Crystal; Symmetry; Functional; Result
orthorhombic ordered Cd0.25Mg0.75Se0.25Te0.75; No. 38; r2SCAN; "unit cell volume 516.6 Å³; number of atoms in the cell 16"
rhombohedral ordered In0.2Ga0.8Sb; No. 160; PET-OMat-S (machine-learned potential); "cell volume (hexagonal axes, 30 atoms) 939.6 Å³; volume per atom 31.32 Å³"
cubic Sc3S4; No. 220; r2SCAN; "cell volume V 501.5 Å³; number of atoms in the cell 28"
Zr3CoZn; P4/mmm; r2SCAN; unit cell volume (Z = 16) 1506 Å³
hexagonal Os3MnY2; No. 194; r2SCAN; "unit cell volume 214.6 Å³; number of atoms in the cell 12"
monoclinic Au6Pd2Mn3; No. 12; r2SCAN; "unit-cell volume 378.8 Å³; number of atoms in the cell 22; volume per atom 17.22 Å³"
orthorhombic Ni2GeSb; No. 59; r2SCAN; cell volume V (8 atoms) 123.2 Å³
trigonal V3Mg2O8; No. 159; PBE+U; "conventional cell volume 287.6 Å³; number of formula units Z 2"